Calculated properties

| formula | space group | functional | total spin moment [μB per formula unit] |
|---|---|---|---|
| Cs5MnS4 | I-4 | PBE | 4.0 |